Computed values

r²SCAN gives GaAlSb2 (P3m1) (gap: own, wavelength: 589, thickness: 500) a birefringence Δn at 589 nm of 0.309. an independent-particle absorption spectrum (r2SCAN+rVV10, shifted to HSE06's gap) gives BaGaGeH (P3m1) a birefringence Δn at 589 nm of 0.545, an index of refraction at 589 nm of 4.25 and a calculated offset of the absorption edge above Eg of 0.04 eV. an independent-particle absorption spectrum (r2SCAN+rVV10, shifted to HSE06's gap) predicts that K2ZnPF (P63/mmc) has a birefringence Δn at 589 nm of 0.721, an index of refraction at 589 nm of 2.44 and a calculated offset of the absorption edge above Eg of 0.05 eV. an independent-particle absorption spectrum (r2SCAN, shifted to HSE06's gap) gives RbCu2TaS4 (Ama2) a birefringence Δn at 589 nm of 0.131, an index of refraction at 589 nm of 2.40 and a calculated offset of the absorption edge above Eg of 0.21 eV. an independent-particle absorption spectrum (r2SCAN+rVV10, shifted to HSE06's gap) predicts that TeI (C2/m) has a birefringence Δn at 589 nm of 1.488, an index of refraction at 589 nm of 4.79 and a calculated offset of the absorption edge above Eg of 0.33 eV. an independent-particle absorption spectrum (r2SCAN+rVV10, shifted to HSE06's gap) predicts that BaInGeH (P3m1) has a birefringence Δn at 589 nm of 0.822, an index of refraction at 589 nm of 4.43 and a calculated offset of the absorption edge above Eg of 0.03 eV. an independent-particle absorption spectrum (r2SCAN+rVV10, shifted to HSE06's gap) gives PtBrCl2 (C2/m) a birefringence Δn at 589 nm of 0.450, an index of refraction at 589 nm of 3.23 and a calculated offset of the absorption edge above Eg of 0.52 eV. an independent-particle absorption spectrum (r2SCAN+rVV10, shifted to HSE06's gap) predicts that CsBrF (I4/mmm) has a birefringence Δn at 589 nm of 0.661 and a calculated offset of the absorption edge above Eg of 0.36 eV. an independent-particle absorption spectrum (r2SCAN, shifted to HSE06's gap) gives defect chalcopyrite CdAl2Se4 (I-4) a birefringence Δn at 589 nm of 0.020, an index of refraction at 589 nm of 2.48 and a calculated offset of the absorption edge above Eg of 0.03 eV. an independent-particle absorption spectrum (r2SCAN+rVV10, shifted to HSE06's gap) gives Sr2CuSbI2 (R3m) a birefringence Δn at 589 nm of 0.797, an index of refraction at 589 nm of 2.96 and a calculated offset of the absorption edge above Eg of 0.58 eV. an independent-particle absorption spectrum (r2SCAN+rVV10, shifted to HSE06's gap) gives KMgP (P4/nmm) a birefringence Δn at 589 nm of 0.048, an index of refraction at 589 nm of 2.63 and a calculated offset of the absorption edge above Eg of 0.09 eV.